Simulation summary

r2SCAN+rVV10 run on cubic AgNiNb6 [Pm-3] finished: conventional cell volume (Z = 1) = 135.3 Å³
DFT (r2SCAN) run on hexagonal TiNbSi [P-62m] finished: conventional cell volume = 142.5 Å³, number of atoms in the cell = 9, volume per atom = 15.84 Å³
GFN1-xTB (tight binding) run on orthorhombic MoTiW2Se8 [Pmm2] (remark: doubtful: it relaxed to a cell whose proportions differ from the given one's by over 8%) finished: conventional cell volume (12 atoms) = 227.8 Å³
DFT (r2SCAN) run on tetragonal Be4RbAs3 [P4/mmm] finished: conventional cell volume = 144.5 Å³, number of atoms in the cell = 8
DFT (LDA) run on tetragonal OsW5Si2 [P4mm] finished: conventional cell volume (Z = 1) = 115.1 Å³, volume per atom = 14.39 Å³
r2SCAN+U run on monoclinic MnBa2O3 [C2/c] finished: conventional cell volume (48 atoms) = 855.8 Å³, volume per atom = 17.83 Å³
r2SCAN+rVV10 run on rhombohedral Ni4K3O8 [R-3m] finished: conventional cell volume (hexagonal axes) = 530.1 Å³, number of formula units Z = 3, volume per atom = 11.78 Å³
DFT (LDA) run on orthorhombic Al3GaSb3As [Pmm2] finished: conventional cell volume = 213.6 Å³, number of formula units Z = 1, volume per atom = 26.70 Å³